Computed values

## triclinic NaKS₂O₇ (#2)
DFT-r2SCAN results
√⟨u_a²⟩ of S at 298 K: 0.121 angstrom
rms displacement of S along the b axis at 298 K: 0.126 angstrom
rms displacement of S along c at 298 K: 0.118 angstrom
√⟨u_a²⟩ of O at 298 K: 0.157 angstrom
rms displacement of O along the b axis at 298 K: 0.158 angstrom
rms displacement of O along c at 298 K: 0.146 angstrom

## orthorhombic CuYS₂ (#62)
DFT-r2SCAN results
√⟨u_a²⟩ of S at 298 K: 0.095 angstrom
rms displacement of S along the b axis at 298 K: 0.093 angstrom
rms displacement of S along c at 298 K: 0.094 angstrom

## hexagonal AlMnGd₃S₇ (#173)
DFT-r2SCAN results
rms displacement of S along c at 298 K: 0.089 angstrom
square root of the mean-square displacement (MSD) of S along an axis normal to c at 298 K: 0.090 angstrom

## TlAgS (Pnma)
DFT-r2SCAN results
√⟨u_a²⟩ of S at 298 K: 0.198 angstrom
rms displacement of S along the b axis at 298 K: 0.130 angstrom
rms displacement of S along c at 298 K: 0.147 angstrom

## 6H-RuBaO₃ (#194)
DFT-r2SCAN results
rms displacement of Ba along c at 298 K: 0.087 angstrom
square root of the mean-square displacement (MSD) of Ba along an axis normal to c at 298 K: 0.079 angstrom
rms displacement of Ru along c at 298 K: 0.056 angstrom
square root of the mean-square displacement (MSD) of Ru along an axis normal to c at 298 K: 0.056 angstrom
rms displacement of O along c at 298 K: 0.099 angstrom
square root of the mean-square displacement (MSD) of O along an axis normal to c at 298 K: 0.096 angstrom

## columbite-type Nb₂NiO₆
r2SCAN+U results
√⟨u_a²⟩ of Ni at 298 K: 0.070 angstrom
rms displacement of Ni along the b axis at 298 K: 0.069 angstrom
rms displacement of Ni along c at 298 K: 0.064 angstrom
√⟨u_a²⟩ of Nb at 298 K: 0.061 angstrom
rms displacement of Nb along the b axis at 298 K: 0.061 angstrom
rms displacement of Nb along c at 298 K: 0.058 angstrom

## rhombohedral FeYSr₃O₆ (#167)
r2SCAN+U results
rms displacement of Sr along c at 298 K: 0.076 angstrom
square root of the mean-square displacement (MSD) of Sr along an axis normal to c at 298 K: 0.076 angstrom
rms displacement of Y along c at 298 K: 0.057 angstrom
square root of the mean-square displacement (MSD) of Y along an axis normal to c at 298 K: 0.069 angstrom
rms displacement of Fe along c at 298 K: 0.060 angstrom
square root of the mean-square displacement (MSD) of Fe along an axis normal to c at 298 K: 0.073 angstrom

## orthorhombic ScCuSrSe₃ (#63)
DFT-r2SCAN results
√⟨u_a²⟩ of Sr at 298 K: 0.088 angstrom
rms displacement of Sr along the b axis at 298 K: 0.107 angstrom
rms displacement of Sr along c at 298 K: 0.145 angstrom
√⟨u_a²⟩ of Cu at 298 K: 0.120 angstrom
rms displacement of Cu along the b axis at 298 K: 0.116 angstrom
rms displacement of Cu along c at 298 K: 0.116 angstrom

## orthorhombic HfInCuS₄ (#74)
DFT-r2SCAN results
√⟨u_a²⟩ of Hf at 298 K: 0.088 angstrom
rms displacement of Hf along the b axis at 298 K: 0.101 angstrom
rms displacement of Hf along c at 298 K: 0.098 angstrom
√⟨u_a²⟩ of S at 298 K: 0.087 angstrom
rms displacement of S along the b axis at 298 K: 0.088 angstrom
rms displacement of S along c at 298 K: 0.091 angstrom

## hexagonal V₄CrS₈ (#194)
DFT-r2SCAN results
rms displacement of Cr along c at 298 K: 0.063 angstrom
square root of the mean-square displacement (MSD) of Cr along an axis normal to c at 298 K: 0.072 angstrom
rms displacement of V along c at 298 K: 0.070 angstrom
square root of the mean-square displacement (MSD) of V along an axis normal to c at 298 K: 0.064 angstrom
rms displacement of S along c at 298 K: 0.074 angstrom
square root of the mean-square displacement (MSD) of S along an axis normal to c at 298 K: 0.072 angstrom

## orthorhombic GaMg₂SbN₄ (#31)
DFT-r2SCAN results
√⟨u_a²⟩ of Mg at 298 K: 0.071 angstrom
rms displacement of Mg along the b axis at 298 K: 0.069 angstrom
rms displacement of Mg along c at 298 K: 0.076 angstrom
√⟨u_a²⟩ of Ga at 298 K: 0.062 angstrom
rms displacement of Ga along the b axis at 298 K: 0.064 angstrom
rms displacement of Ga along c at 298 K: 0.064 angstrom

## orthorhombic GaSr₃P₃ (#64)
r2SCAN+rVV10 results
√⟨u_a²⟩ of Sr at 298 K: 0.103 angstrom
rms displacement of Sr along the b axis at 298 K: 0.103 angstrom
rms displacement of Sr along c at 298 K: 0.098 angstrom
√⟨u_a²⟩ of Ga at 298 K: 0.089 angstrom
rms displacement of Ga along the b axis at 298 K: 0.089 angstrom
rms displacement of Ga along c at 298 K: 0.092 angstrom